Computed values

monoclinic Sn₂Cu₂Ba (#12) by rVV10 => DOS near E_F (about ±0.2 eV) 0.479 states/eV per atom